Computed values

Task: estimate the r2SCAN+rVV10 result for C17H17N3OS (P-1, No. 2).
Answer: nitrogen 2p occupation number per atom 3.1, occupied N 2p band center relative to the valence band maximum -5.49 eV, sulfur 3p occupation number per atom 3.8 and occupied S 3p band center relative to the valence band maximum -3.95 eV